Computed values

Calculations on LaAuTi2O6 in P4/mmm, tetragonal with DFT (PBE) yield a volume of the unit cell (10 atoms) of 120.3 Å³.
Calculations on Cr2PBr2I in Pmm2, orthorhombic with rev-vdW-DF2 yield a volume of the unit cell of 146.5 Å³ and a number of atoms in the cell of 6.
Calculations on Sc3InBi2O4 in Amm2 with DFT (PBEsol) yield a volume of the unit cell (Z = 2) of 349.3 Å³.
With DFT (PBEsol), we obtain for NaIn3 in Pm-3m, cubic a volume of the unit cell of 98.79 Å³ and a number of formula units Z of 1.
With DFT (r2SCAN), we obtain for MgCd3As8 in C222, orthorhombic a volume of the unit cell of 603.1 Å³ and a number of formula units Z of 2.
With DFT (r2SCAN), we obtain for KHf2Ta3N6 in P-6m2, hexagonal a volume of the unit cell of 142.6 Å³ and a number of atoms in the cell of 12.
With PET-OMat-S (machine-learned potential), we obtain for TiNbSi2As2 in P4mm a volume of the unit cell of 97.08 Å³, a number of atoms in the cell of 6 and a volume per atom of 16.18 Å³.
Calculations on Ac2AlTiO6 in C2/m, monoclinic with r2SCAN+U yield a volume of the unit cell of 492.0 Å³ and a number of formula units Z of 4.